K2IrI6O18 (R-3, rhombohedral) by DFT-r2SCAN => distance to the next valence band of its spin 0.00 eV